Within r²SCAN, barium indium germanide (Ba₂In₇Ge) (P-4m2) is found to have a crystallographic density Dx of 6.44 g/cm3. Within vdW-DF-cx, the Fe-Ir-Al compound FeIr₆Al (P4/mmm) (moments aligned ↑↑↓) is found to have a density of states within about 0.4 eV of the Fermi energy of 0.963 states/eV per atom, a near-EF spin polarization of 5.14 % and a maximum atom-resolved spin moment of 2.230 Bohr magnetons. Within r²SCAN, LaAuZn (P63/mmc) is found to have a mean atomic volume of 23.2 Å³/atom. Within r2SCAN+rVV10, C₁₉H₁₀BrCl₃O (P-1) is found to have a ΔEf of -0.03 eV atom⁻¹.